Simulation summary

monoclinic ReRbCl$_{6}$ (C2/c) by r2SCAN+rVV10 -> DOS(E$_{F}$) (with SOC) 0.47 per eV per atom
orthorhombic Zn$_{2}$Ba$_{2}$Si$_{3}$ (Cmcm) by r²SCAN -> ω$_{p}$ 2.48 eV, v$_{F}$,rms 3.60 ×10⁵ m/s, ρ$_{0}$ × λ 32.7 ×10⁻¹⁶ Ω m², lowest plasma frequency ω$_{p}$ 1.28 eV, largest principal plasma frequency 3.18 eV, ρλ along the most favorable axis 23.2 ×10⁻¹⁶ Ω m²